DFT results

Crystal	Symmetry	Method	Remark	max. polar LO freq. [cm-1]
Ba₂Ag₂SeS₂	C2/m	r2SCAN and r2SCAN+rVV10	-	277
BiCuO₃	Pnma	DFT (r2SCAN)	-	704
antiperovskite Sr₃SbN	-	r2SCAN and r2SCAN+rVV10	-	361
AgInSiS₄	I4̄	DFT (r2SCAN)	-	552
Tl4V2O7	P-3m1	DFT (r2SCAN)	-	902
barium orthosilicate	Pnma	DFT (r2SCAN)	has imaginary modes	957
gold(I) chloride	I4₁/amd	r2SCAN and r2SCAN+rVV10	-	327
platinum tetrafluoride	Fdd2	DFT (r2SCAN)	-	688
Li₂B₂Se₅	C2/c	DFT (r2SCAN)	-	642
palladium diphosphide	C2/c	DFT (r2SCAN)	-	436
defect chalcopyrite mercury gallium selenide	-	r2SCAN and r2SCAN+rVV10	-	274
cesium trifluoromethoxide	P2₁/c	DFT (r2SCAN)	-	1630